LaCeCu2O2Te2 (P4mm, tetragonal); DFT-r2SCAN; nearest-neighbour bond length d(Ce–O) 2.38 angstrom; nearest-neighbour bond length d(La–O) 2.40 angstrom; nearest-neighbour bond length d(Cu–Te) 2.64 angstrom
Ca6Pb2NH (Fm-3m, cubic); DFT-r2SCAN; nearest-neighbour bond length d(Ca–N) 2.37 angstrom; nearest-neighbour bond length d(Ca–H) 2.57 angstrom; nearest-neighbour bond length d(Ca–Pb) 3.49 angstrom
Ag7Au (Fm-3m, cubic); DFT-r2SCAN; shortest Ag–Ag bond length 2.90 angstrom; nearest-neighbour bond length d(Ag–Au) 2.90 angstrom
LaCo2Cu (Pmmn, orthorhombic); DFT-r2SCAN; shortest Co–Co bond length 2.37 angstrom; nearest-neighbour bond length d(Co–Cu) 2.42 angstrom; nearest-neighbour bond length d(La–Co) 2.76 angstrom
Cs2Cu2AuBr6 (C2/m); r2SCAN+rVV10; nearest-neighbour bond length d(Cu–Br) 2.32 angstrom; nearest-neighbour bond length d(Au–Br) 2.61 angstrom; nearest-neighbour bond length d(Cs–Br) 3.60 angstrom
PrPS4 (I41/acd, tetragonal); DFT-r2SCAN; nearest-neighbour bond length d(P–S) 2.04 angstrom; nearest-neighbour bond length d(Pr–S) 2.93 angstrom
CsRb2Ca2Br7 (I4/mmm, tetragonal); r2SCAN+rVV10; nearest-neighbour bond length d(Ca–Br) 2.81 angstrom; nearest-neighbour bond length d(Rb–Br) 3.34 angstrom; nearest-neighbour bond length d(Cs–Br) 3.94 angstrom
MnAl2Te4 (I-4, tetragonal); r2SCAN+rVV10; nearest-neighbour bond length d(Al–Te) 2.63 angstrom; nearest-neighbour bond length d(Mn–Te) 2.73 angstrom
F (Cmce, orthorhombic); r2SCAN+rVV10; shortest F–F bond length 1.40 angstrom
Cs4Bi2MnCl12 (R-3m); r2SCAN+U+rVV10; nearest-neighbour bond length d(Mn–Cl) 2.51 angstrom; nearest-neighbour bond length d(Bi–Cl) 2.58 angstrom; nearest-neighbour bond length d(Cs–Cl) 3.71 angstrom
Li6Sr3Ta2O11 (Pmma, orthorhombic); DFT-r2SCAN; nearest-neighbour bond length d(Li–O) 1.80 angstrom; nearest-neighbour bond length d(Ta–O) 1.86 angstrom; nearest-neighbour bond length d(Sr–O) 2.47 angstrom
LiU2PuS4 (P2/m, monoclinic); DFT-r2SCAN; nearest-neighbour bond length d(Li–S) 2.74 angstrom; nearest-neighbour bond length d(Pu–S) 2.78 angstrom; nearest-neighbour bond length d(U–S) 2.79 angstrom
Ag3BiS3 (R3c, rhombohedral); DFT-r2SCAN; nearest-neighbour bond length d(Ag–S) 2.46 angstrom; nearest-neighbour bond length d(Bi–S) 2.59 angstrom
Sr4SbAsBr2 (P2/m, monoclinic); r2SCAN+rVV10; nearest-neighbour bond length d(Sr–As) 3.08 angstrom; nearest-neighbour bond length d(Sr–Sb) 3.18 angstrom; nearest-neighbour bond length d(Sr–Br) 3.33 angstrom
SrAg2In2 (I4/mmm); DFT-r2SCAN; shortest Ag–Ag bond length 2.72 angstrom; nearest-neighbour bond length d(Ag–In) 2.83 angstrom; nearest-neighbour bond length d(Sr–Ag) 3.52 angstrom
TiPd6Te (P4/mmm, tetragonal); DFT-r2SCAN; shortest Pd–Pd bond length 2.72 angstrom; nearest-neighbour bond length d(Ti–Pd) 2.72 angstrom; nearest-neighbour bond length d(Pd–Te) 2.80 angstrom